DFT results

CuSi2 (space group Fm-3m, #225) by DFT-PBEsol -> lowest optical phonon at the zone centre (negative if imaginary) 231.4 cm⁻¹
Sc3CuGaAl2Ge2 (space group Amm2, #38) by PET-OMat-S (machine-learned potential) -> lowest optical phonon at the zone centre (negative if imaginary) 106.3 cm⁻¹